Simulation summary

In$_3$B$_2$NAs$_4$ in R3m; SOGGA; unit cell volume (hexagonal axes): 569.5 Å³; number of atoms in the cell: 30
MgCd$_2$Zn$_5$Se$_8$ in P3m1; PET-OMat-S+D3(BJ) (machine-learned potential); unit cell volume: 392.3 Å³; number of formula units Z: 1
FeIn$_5$ in I4/mcm; PBEsol; unit cell volume: 521.6 Å³; number of atoms in the cell: 24; volume per atom: 21.74 Å³
BiSBr in P21/m; SCAN+rVV10; unit cell volume: 180.7 Å³; number of formula units Z: 2